DFT results

PBEsol predicts that SrCaSc2P2O2 in Pm has a volume of the conventional unit cell (8 atoms) of 175.9 Å³.

PBEsol predicts that U₂Fe₂Sn in P4/mbm, No. 127 has a volume of the conventional unit cell (10 atoms) of 170.6 Å³.

PBEsol+D3(BJ)-ATM gives MgAg₂SiSe₄ in I4̄2m, No. 121 a volume of the conventional unit cell (Z = 2) of 381.8 Å³.

r2SCAN+rVV10 gives NiAuSn2Bi4 in P3m1 a volume of the conventional unit cell of 1952 Å³ and a number of formula units Z of 9.

PET-OMat-S (machine-learned potential) predicts that InGaBAl₃P₆ in Cm, No. 8 has a volume of the conventional unit cell of 479.6 Å³ and a number of atoms in the cell of 24.

r2SCAN+rVV10 gives Ir₂Se₂BrCl in Pmm2, No. 25 a volume of the conventional unit cell of 132.9 Å³ and a number of formula units Z of 1.

r2SCAN+rVV10 gives BiSc₂Se₅ in C2/m, No. 12 a volume of the conventional unit cell (32 atoms) of 832.3 Å³.

PBEsol predicts that Sr2SSe in R-3m has a volume of the conventional unit cell (hexagonal axes, 12 atoms) of 337.3 Å³ and a volume per atom of 28.11 Å³.